La<sub>2</sub>Rh<sub>4</sub>Sn<sub>3</sub>As [P-4m2, tetragonal] by r²SCAN => elastic constant C<sub>11</sub> 172 GPa, elastic constant C<sub>12</sub> 87.4 GPa, elastic constant C<sub>13</sub> 105 GPa, elastic constant C<sub>33</sub> 163 GPa, elastic constant C<sub>44</sub> 38.6 GPa, elastic constant C<sub>66</sub> 30.8 GPa
C<sub>8</sub>H<sub>8</sub>Br<sub>2</sub> [P2<sub>1</sub>/c, monoclinic] by r2SCAN+rVV10 => elastic constant C<sub>11</sub> 21.2 GPa, elastic constant C<sub>12</sub> 7.9 GPa, elastic constant C<sub>13</sub> 6.4 GPa, elastic constant C<sub>22</sub> 17.8 GPa, elastic constant C<sub>23</sub> 12.4 GPa, elastic constant C<sub>33</sub> 17.9 GPa
YAgTeS [P2<sub>1</sub>, monoclinic] by r2SCAN+rVV10 => elastic constant C<sub>11</sub> 83.0 GPa, elastic constant C<sub>12</sub> 46.5 GPa, elastic constant C<sub>13</sub> 46.5 GPa, elastic constant C<sub>22</sub> 96.6 GPa, elastic constant C<sub>23</sub> 47.0 GPa, elastic constant C<sub>33</sub> 83.4 GPa
La<sub>6</sub>SeS<sub>5</sub> [C2/m, monoclinic] by r2SCAN+rVV10 => elastic constant C<sub>44</sub> 68.2 GPa, elastic constant C<sub>55</sub> 67.6 GPa, elastic constant C<sub>66</sub> 44.9 GPa, elastic constant C<sub>15</sub> -31.9 GPa, elastic constant C<sub>25</sub> 32.5 GPa, elastic constant C<sub>35</sub> 0.2 GPa
calcium monoaluminate (CaAl<sub>2</sub>O<sub>4</sub>) [P2<sub>1</sub>/c, monoclinic] by r²SCAN => elastic constant C<sub>44</sub> 43.2 GPa, elastic constant C<sub>55</sub> 54.7 GPa, elastic constant C<sub>66</sub> 46.0 GPa, elastic constant C<sub>15</sub> 0.7 GPa, elastic constant C<sub>25</sub> -7.9 GPa, elastic constant C<sub>35</sub> 10.6 GPa
Y<sub>2</sub>FeGe<sub>2</sub> [C2/m, monoclinic] by r²SCAN => elastic constant C<sub>44</sub> 63.2 GPa, elastic constant C<sub>55</sub> 47.7 GPa, elastic constant C<sub>66</sub> 70.6 GPa, elastic constant C<sub>15</sub> -6.6 GPa, elastic constant C<sub>25</sub> 0.4 GPa, elastic constant C<sub>35</sub> 7.1 GPa
Rh<sub>2</sub>ZnSn [Fm-3m, cubic] by r²SCAN => elastic constant C<sub>11</sub> 195 GPa, elastic constant C<sub>12</sub> 191 GPa, elastic constant C<sub>44</sub> 88.3 GPa
VCrRu [Amm2, orthorhombic] by r²SCAN => elastic constant C<sub>11</sub> 356 GPa, elastic constant C<sub>12</sub> 102 GPa, elastic constant C<sub>13</sub> 105 GPa, elastic constant C<sub>22</sub> 346 GPa, elastic constant C<sub>23</sub> 120 GPa, elastic constant C<sub>33</sub> 335 GPa
Rh<sub>3</sub>PdGe<sub>2</sub> [Pmc2<sub>1</sub>, orthorhombic] by r²SCAN => elastic constant C<sub>44</sub> 63.9 GPa, elastic constant C<sub>55</sub> 94.8 GPa, elastic constant C<sub>66</sub> 62.7 GPa
calcium indium sulfide (CaIn<sub>2</sub>S<sub>4</sub>) [Imma, orthorhombic] by r²SCAN => elastic constant C<sub>44</sub> 33.9 GPa, elastic constant C<sub>55</sub> 29.0 GPa, elastic constant C<sub>66</sub> 13.8 GPa
Ba2V3F12 [P-1] by r2SCAN+U => elastic constant C<sub>24</sub> -1.2 GPa, elastic constant C<sub>25</sub> -1.5 GPa, elastic constant C<sub>26</sub> -3.0 GPa, elastic constant C<sub>34</sub> -5.2 GPa, elastic constant C<sub>35</sub> -8.9 GPa, elastic constant C<sub>36</sub> -0.3 GPa
K<sub>3</sub>Tb(PO<sub>4</sub>)<sub>2</sub> [P2<sub>1</sub>/m, monoclinic] by r²SCAN => elastic constant C<sub>44</sub> 27.9 GPa, elastic constant C<sub>55</sub> 33.2 GPa, elastic constant C<sub>66</sub> 24.7 GPa, elastic constant C<sub>15</sub> 2.5 GPa, elastic constant C<sub>25</sub> 4.3 GPa, elastic constant C<sub>35</sub> 4.9 GPa
sodium rhodizonate (NaC<sub>3</sub>O<sub>3</sub>) by r²SCAN => elastic constant C<sub>11</sub> 80.3 GPa, elastic constant C<sub>12</sub> 11.2 GPa, elastic constant C<sub>13</sub> 16.0 GPa, elastic constant C<sub>22</sub> 41.5 GPa, elastic constant C<sub>23</sub> 12.4 GPa, elastic constant C<sub>33</sub> 72.5 GPa
Tb<sub>3</sub>CuSiS<sub>7</sub> [P6<sub>3</sub>, hexagonal] by r²SCAN => elastic constant C<sub>11</sub> 138 GPa, elastic constant C<sub>12</sub> 44.0 GPa, elastic constant C<sub>13</sub> 55.9 GPa, elastic constant C<sub>33</sub> 101 GPa, elastic constant C<sub>44</sub> 41.1 GPa
yttrium thiophosphate (YPS<sub>4</sub>) [P2<sub>1</sub>/c, monoclinic] by r2SCAN+rVV10 => elastic constant C<sub>11</sub> 30.2 GPa, elastic constant C<sub>12</sub> 15.1 GPa, elastic constant C<sub>13</sub> 22.2 GPa, elastic constant C<sub>22</sub> 64.0 GPa, elastic constant C<sub>23</sub> 10.8 GPa, elastic constant C<sub>33</sub> 50.7 GPa
Pd<sub>2</sub>Ag<sub>3</sub>Au<sub>6</sub> [C2/m, monoclinic] by r²SCAN => elastic constant C<sub>46</sub> 9.1 GPa
HfRh<sub>6</sub>SiP<sub>3</sub> [P-6, hexagonal] by r²SCAN => elastic constant C<sub>11</sub> 343 GPa, elastic constant C<sub>12</sub> 142 GPa, elastic constant C<sub>13</sub> 158 GPa, elastic constant C<sub>33</sub> 236 GPa, elastic constant C<sub>44</sub> 0.8 GPa
Sc7In3 [Immm] by r²SCAN => elastic constant C<sub>11</sub> 129 GPa, elastic constant C<sub>12</sub> 33.6 GPa, elastic constant C<sub>13</sub> 53.1 GPa, elastic constant C<sub>22</sub> 136 GPa, elastic constant C<sub>23</sub> 21.8 GPa, elastic constant C<sub>33</sub> 139 GPa
C<sub>7</sub>H<sub>17</sub>NaO<sub>10</sub> [P2<sub>1</sub>, monoclinic] by r2SCAN+rVV10 => elastic constant C<sub>46</sub> -2.9 GPa
C11H20N2O4 [P-1] by r2SCAN+rVV10 => elastic constant C<sub>45</sub> -0.2 GPa, elastic constant C<sub>46</sub> 0.0 GPa, elastic constant C<sub>56</sub> 1.0 GPa
K<sub>3</sub>CuP<sub>2</sub>S<sub>7</sub> [P2<sub>1</sub>/c, monoclinic] by r2SCAN+rVV10 => elastic constant C<sub>11</sub> 43.7 GPa, elastic constant C<sub>12</sub> 13.7 GPa, elastic constant C<sub>13</sub> 11.4 GPa, elastic constant C<sub>22</sub> 57.0 GPa, elastic constant C<sub>23</sub> 10.5 GPa, elastic constant C<sub>33</sub> 33.6 GPa
Ca<sub>3</sub>Ru<sub>4</sub>Ge<sub>4</sub> [I-43m, cubic] by r²SCAN => elastic constant C<sub>11</sub> 190 GPa, elastic constant C<sub>12</sub> 80.7 GPa, elastic constant C<sub>44</sub> 41.8 GPa
BaSiS3 [C2/c] by r2SCAN+rVV10 => elastic constant C<sub>46</sub> 0.1 GPa
LaGa<sub>4</sub> [Imma, orthorhombic] by r²SCAN => elastic constant C<sub>44</sub> 38.9 GPa, elastic constant C<sub>55</sub> 30.9 GPa, elastic constant C<sub>66</sub> 48.8 GPa